compound, space group, theory, remark, result
tantalum molybdenum nitride (Ta2MoN5), Pma2, r²SCAN, -, cell volume V 402.6 Å³; number of formula units Z 4
Ti5Ta intermetallic, P-62m, PBEsol+SOC, -, cell volume V 101.6 Å³; number of atoms in the cell 6; volume per atom 16.93 Å³
Ba3Sr intermetallic, Cmmm, LDA, -, cell volume V 417.2 Å³; number of atoms in the cell 8
HgCH3Cl, P2_1/m, r2SCAN+D4, -, cell volume V 195.5 Å³; number of formula units Z 2
AuSn2, Pbca, GGA-PBE, -, cell volume V 612.2 Å³; number of atoms in the cell 24
manganese distannide (MnSn2), P4/mmm, GGA-PBEsol, not the ground state, cell volume V 64.49 Å³; number of atoms in the cell 3
HfZrAg2 intermetallic, P4mm, LDA, -, cell volume V 73.55 Å³; number of formula units Z 1; volume per atom 18.39 Å³
MgPdInSn intermetallic, P3m1, SOGGA, -, cell volume V 89.03 Å³; number of atoms in the cell 4